* HfVInC [P-3m1]: r²SCAN cell volume V 124.3 Å³, number of formula units Z 2
* InF [Fm3̄m, no. 225]: PET-MAD-S 1.6 (machine-learned potential) cell volume V 165.6 Å³, number of formula units Z 4, volume per atom 20.70 Å³
* InTl₄I₅ [Immm, no. 71]: PET-OMAD-S (machine-learned potential) cell volume V 805.3 Å³, number of formula units Z 2
* Sn(SeO3)2 [P21/c]: r²SCAN cell volume V (18 atoms) 301.1 Å³
* MgCaS₂ [R3̄m, no. 166]: revPBE cell volume V (hexagonal axes, 12 atoms) 251.7 Å³, volume per atom 20.98 Å³
* Sn2Pb6Se5Te2S [Pm]: PET-OMat-S (machine-learned potential) cell volume V 497.1 Å³, number of formula units Z 1
* Rh₄Zr₄Zn₃Mg [I4mm, no. 107]: HSE cell volume V 400.6 Å³, number of formula units Z 2
* In₈RuZr₂ [P4/mmm, no. 123]: r²SCAN cell volume V 241.2 Å³, number of atoms in the cell 11
* MnAgRbO₃ [Pna2₁, no. 33]: PBE+U cell volume V 407.5 Å³, number of atoms in the cell 24
* Fe₂TmSi₂ [I4/mmm, no. 139]: r²SCAN (remark: doubtful) cell volume V (Z = 2) 146.7 Å³, volume per atom 14.67 Å³
* PbCuAsO₄ [P1̄, no. 2]: r²SCAN cell volume V (14 atoms) 214.6 Å³
* AgLi2LaP2 [P-3m1]: PET-MAD-S 1.6 (machine-learned potential) cell volume V (Z = 1) 108.5 Å³
* InPd₇ [I4/mmm, no. 139]: revTPSS cell volume V 240.6 Å³, number of formula units Z 2, volume per atom 15.04 Å³
* Cu2HfAs2 [P-3m1]: r²SCAN cell volume V (Z = 1) 84.55 Å³
* Al₂Au₈Mg [C2/m, no. 12]: GGA-PBEsol cell volume V 364.1 Å³, number of atoms in the cell 22
* AuKRbP [Ama2, no. 40]: HSE cell volume V 485.2 Å³, number of formula units Z 4, volume per atom 30.33 Å³
* NiMn₃Nb₂ [R3̄m, no. 166]: r²SCAN cell volume V (hexagonal axes, Z = 3) 255.8 Å³
* Cu₅Ni₃ [P2/m, no. 10]: GGA-PBE cell volume V 91.96 Å³, number of atoms in the cell 8, volume per atom 11.50 Å³
* ZrB₁₂ [Fm3̄m, no. 225]: optB88-vdW cell volume V 406.6 Å³, number of formula units Z 4, volume per atom 7.820 Å³
* CdZnZr₄S [P1̄, no. 2]: HSE cell volume V (14 atoms) 286.9 Å³
* SnGeSi₂O₈ [Pm, no. 6]: r²SCAN cell volume V 110.5 Å³, number of formula units Z 1, volume per atom 9.209 Å³
* SnWS₄ [Imma, no. 74]: GGA-PBEsol cell volume V 535.6 Å³, number of formula units Z 4, volume per atom 22.32 Å³
* TlI₃ [C2/m, no. 12]: r2SCAN+rVV10 cell volume V (16 atoms) 667.2 Å³
* PtTe [R3̄m, no. 166]: r2SCAN+rVV10 cell volume V (hexagonal axes, Z = 6) 275.0 Å³, volume per atom 22.92 Å³